First-principles data

At the r2SCAN level, Li2NiGeO4 (Imma) shows a unit cell volume (Z = 4) of 274.9 Å³ and a volume per atom of 8.590 Å³.
At the PBEsol level, InGa2P3 (Imm2) shows a volume of the unit cell of 260.9 Å³ and a number of atoms in the cell of 12.
According to PET-OMAD-S (machine-learned potential), SrSn2Sb2 (C2/m) has a cell volume of 314.9 Å³ and a number of formula units Z of 2.
At the r2SCAN level, RuAl7 (Pmmm) shows a unit-cell volume of 121.2 Å³ and a number of formula units Z of 1.
At the r2SCAN level, Li3IrAl2 (P4/mmm) shows a unit cell volume of 96.42 Å³ and a number of formula units Z of 1.
At the PBE level, titanium(III) nitride (TiN) shows a unit cell volume of 76.89 Å³ and a number of formula units Z of 4.
At the HSE06 level, CaMn3O4 (Pmn21) shows a unit cell volume of 226.2 Å³ and a number of atoms in the cell of 16.
At the rigid-ion Morse (force field) level, rutile tin(IV) oxide (P42/mnm) shows a unit-cell volume (Z = 2) of 71.80 Å³.
According to PET-OMat-S (machine-learned potential), Ni2CuAl4 (I4/mmm) has a volume of the conventional unit cell (Z = 2) of 190.6 Å³.
At the PBEsol level, Cu2MnSnSe4 (Fmm2) shows a cell volume (32 atoms) of 755.5 Å³.
At the HSE06 level, SiCN2 (Pmn21) shows a cell volume of 70.79 Å³, a number of atoms in the cell of 8 and a volume per atom of 8.849 Å³.
At the PBE+D3 level, wurtzite gallium monoarsenide shows a conventional cell volume of 93.98 Å³, a number of atoms in the cell of 4 and a volume per atom of 23.50 Å³.
At the vdW-DF3-opt2 level, Tl3NbMo2S6 (P-62m) shows a unit cell volume (Z = 1) of 256.8 Å³ and a volume per atom of 21.40 Å³.
At the HSE06 level, La8MgGa7O24 (P-1) shows a cell volume of 474.4 Å³ and a number of formula units Z of 1.
At the r2SCAN level, SrGa2Bi2 (P63/mmc) shows a unit-cell volume of 317.3 Å³, a number of atoms in the cell of 10 and a volume per atom of 31.73 Å³.
According to r2SCAN, Ag2Cr2VS6 (C2/m) has a unit cell volume (44 atoms) of 882.6 Å³ and a volume per atom of 20.06 Å³.